Computed values

DFT (PBE) gives SrMg2 Laves phase a cell volume of 375.8 Å³ and a number of formula units Z of 4.

r2SCAN meta-GGA gives the sodium lanthanum molybdenum oxide Na5LaMo4O16 in I4_1/a a cell volume of 1542 Å³, a number of atoms in the cell of 104 and a volume per atom of 14.83 Å³.

DFT (PBEsol) predicts that tetragonal rutile stannic oxide has a cell volume (6 atoms) of 73.28 Å³.

HSE06+D3 predicts that PbGe3O6 in P-3 has a cell volume of 279.2 Å³ and a number of formula units Z of 2.

DFT (PBEsol) predicts that intermetallic Zr2In in Cmcm has a cell volume of 259.4 Å³ and a number of formula units Z of 4.

DFT (PBEsol) gives the molybdenum lead sulfide MoPbS4 in Cmmm a cell volume of 270.7 Å³ and a number of formula units Z of 2.

HSE12 predicts that the copper indium silicide Cu2In3Si2 in C2/m (remark: doubtful: it relaxed to a cell whose proportions differ from the given one's by over 8%) has a cell volume (14 atoms) of 263.4 Å³ and a volume per atom of 18.81 Å³.

r²SCAN+U predicts that RbVF3 in P63cm has a cell volume (Z = 6) of 505.8 Å³.